Simulation summary

- YFeC2 (Amm2): r²SCAN unit cell volume (Z = 2) 99.60 Å³
- Hf₅Sn₂Te₂S₁₀ (C2/m, no. 12): r²SCAN+rVV10 unit cell volume 943.9 Å³, number of atoms in the cell 38
- NbTi₂Mo₃N₆ (P3m1, no. 156): PBE unit cell volume 120.6 Å³, number of formula units Z 1, volume per atom 10.05 Å³
- ScGaAl₂N₄ (P4̄2m, no. 111): PBE volume of the unit cell 95.70 Å³, number of formula units Z 1